formula  symmetry  method  remark  result
Ir2VAl  P4/mmm  r²SCAN  -  average spin moment per V atom including induced moments 0.73 Bohr magnetons
Br$_{7}$Mn$_{2}$Na$_{2}$  C2/m, #12  r2SCAN+U+rVV10  -  average spin moment per Mn atom including induced moments 4.5 Bohr magnetons
C$_{22}$H$_{24}$N$_{4}$NiO$_{8}$  P-1, #2  r2SCAN+rVV10  -  average spin moment per Ni atom including induced moments 2 Bohr magnetons
CsIrTeO6  Imma  r²SCAN  With all its spins parallel, the crystal lies 41 meV per spin above this order in r2SCAN, which is far more than in the model. So its spins don't follow the model, and none of these values can be relied on  average spin moment per Ir atom including induced moments 1.61 Bohr magnetons
AgF$_{7}$K$_{3}$  Cm, #8  r²SCAN  -  average spin moment per Ag atom including induced moments 1 Bohr magnetons
Fe$_{2}$LuSi$_{2}$  I4/mmm, #139  r²SCAN  -  average spin moment per Fe atom including induced moments 2.47 Bohr magnetons
CrFrK$_{2}$O$_{4}$  I-42m, #121  r2SCAN+U  -  average spin moment per Cr atom including induced moments 1 Bohr magnetons
Li2RaMnV2O8  P-3  r2SCAN+U  -  average spin moment per Mn atom including induced moments 5 Bohr magnetons
Cr$_{2}$Mn$_{3}$O$_{8}$  C2/m, #12  r²SCAN  -  average spin moment per Cr atom including induced moments 2.78 Bohr magnetons
LiMoO$_{6}$Sr$_{3}$  C2/c, #15  r2SCAN+U  -  average spin moment per Mo atom including induced moments 1 Bohr magnetons
F$_{6}$RuY  C2/m, #12  r²SCAN  -  average spin moment per Ru atom including induced moments 1 Bohr magnetons
orthorhombic erbium chromite  -  r2SCAN+U  -  average spin moment per Cr atom including induced moments 3 Bohr magnetons
SiV$_{3}$Zr$_{2}$  P6$_{3}$/mmc, #194  r²SCAN  -  average spin moment per V atom including induced moments 1.29 Bohr magnetons
CoO$_{8}$Se$_{2}$Sr  R-3, #148  r2SCAN+U  -  average spin moment per Co atom including induced moments 3 Bohr magnetons
AgAsO$_{6}$Rh  P-31c, #163  r²SCAN  -  average spin moment per Ag atom including induced moments 0.64 Bohr magnetons; average spin moment per Rh atom including induced moments 1.3 Bohr magnetons
ferric titanate (Fe$_{2}$TiO$_{5}$)  Cmcm, #63  r²SCAN  -  average spin moment per Fe atom including induced moments 4.77 Bohr magnetons